Computed values

GaPt2Ti2Sb [I-42d], at a temperature of 600 K by DFT-r2SCAN => frequency below which phonons contribute 50% of κL 48 cm^-1, frequency below which phonons contribute 90% of κL 104 cm^-1
CuNiV4O12 [C2], at 300 K by r2SCAN+U => frequency below which phonons contribute 50% of κL 55 cm^-1, frequency below which phonons contribute 90% of κL 327 cm^-1
Ag2Cr2SnS6 [C2/m], at 600 K by DFT-r2SCAN => frequency below which phonons contribute 50% of κL 66 cm^-1, frequency below which phonons contribute 90% of κL 155 cm^-1
Y3LaO6 [Ia-3], at a temperature of 300 K by DFT-r2SCAN => frequency below which phonons contribute 50% of κL 51 cm^-1, frequency below which phonons contribute 90% of κL 133 cm^-1